HfTe in P-6m2 | the RPA on formation and cohesion (on r2SCAN's orbitals) | RPA formation energy: -0.76 eV per atom | cohesive energy in the random-phase approximation: 5.04 eV per atom
W2FeB2 in P4/mbm | the RPA on formation and cohesion (on r2SCAN's orbitals) | RPA formation energy: -0.34 eV per atom | cohesive energy in the random-phase approximation: 6.79 eV per atom